Computed values

- orthorhombic AlV<sub>5</sub> in Cmmm, under 20 GPa: PET-OMat-S (machine-learned potential) lowest zone-centre optic mode frequency (negative when imaginary) 166.4 cm-1
- monoclinic CdCu<sub>2</sub>Se<sub>3</sub>SnTe in Cm, -1% (010) biaxial strain: BEEF-vdW lowest zone-centre optic mode frequency (negative when imaginary) 41.45 cm-1
- trigonal C<sub>4</sub>NbSiZr<sub>2</sub> in P3m1: r2SCAN meta-GGA lowest zone-centre optic mode frequency (negative when imaginary) 61.85 cm-1
- MgZrRu4 in F-43m, +1% biaxial strain in the (001) plane: r2SCAN meta-GGA lowest zone-centre optic mode frequency (negative when imaginary) 48.59 cm-1
- Cu2CdSnS2Te2 in Fmm2: DFT (PBEsol) lowest zone-centre optic mode frequency (negative when imaginary) 44.26 cm-1, average lattice thermal conductivity at 300 K 3.606 W/m·K, average κ<sub>L</sub> at 300 K (isotopically pure) 3.651 W/m·K
- trigonal Hf<sub>2</sub>PtSe<sub>8</sub>Sn in P3m1: r2SCAN+rVV10 lowest zone-centre optic mode frequency (negative when imaginary) 14.69 cm-1
- tetragonal AuGaTe<sub>2</sub> in I-42d, uniaxial [110] strain of +3.6%: r2SCAN meta-GGA lowest zone-centre optic mode frequency (negative when imaginary) 13.89 cm-1
- monoclinic RuTa<sub>5</sub> in C2/m: PET-OMat-S (machine-learned potential) lowest zone-centre optic mode frequency (negative when imaginary) 112.7 cm-1
- cubic AlCa<sub>3</sub>O in Pm-3m, uniaxial [110] strain of -1%: DFT-LDA lowest zone-centre optic mode frequency (negative when imaginary) 145.5 cm-1
- NbVN2 in P3m1: HSE06 hybrid DFT lowest zone-centre optic mode frequency (negative when imaginary) 125.8 cm-1
- monoclinic SeTe<sub>3</sub>Ti<sub>4</sub> in C2, at the lattice parameters of Hf<sub>4</sub>Te<sub>3</sub>Se: PET-OMat-S (machine-learned potential) lowest zone-centre optic mode frequency (negative when imaginary) 85.91 cm-1
- hexagonal FrLaO<sub>2</sub> in P6<sub>3</sub>/mmc: HSE06 hybrid DFT lowest zone-centre optic mode frequency (negative when imaginary) 30.00 cm-1
- tetragonal GaInNi<sub>2</sub> in P4/mmm: SevenNet-l3i5 (machine-learned potential) lowest zone-centre optic mode frequency (negative when imaginary) 89.89 cm-1
- B5P3AsSb in R3m: PET-OMat-S (machine-learned potential) lowest zone-centre optic mode frequency (negative when imaginary) 88.82 cm-1
- tetragonal As<sub>2</sub>CsKMg<sub>2</sub> in P4mm: DFT (PBEsol) lowest zone-centre optic mode frequency (negative when imaginary) 67.50 cm-1
- orthorhombic Hf<sub>2</sub>Mg<sub>3</sub>Pd<sub>6</sub>Zr in Immm: r2SCAN meta-GGA lowest zone-centre optic mode frequency (negative when imaginary) 52.27 cm-1